## Ba2In17 in R-3m, #166
r²SCAN results
Vzz(Ba): 1.05 ×10²¹ V/m²
asymmetry parameter η of the Ba EFG tensor: 0.00
magnitude of the Ba quadrupole coupling constant: 6.00 MHz
highest NQR transition frequency for Ba: 3.00 MHz